Simulation summary

formula, space group, method, result
Nb4AlC2, R-3m, r2SCAN, "volume of the unit cell (hexagonal axes, Z = 3) 304.5 Å³; volume per atom 14.50 Å³"
tetragonal YCuOTe, #129, LDA, unit cell volume (8 atoms) 138.5 Å³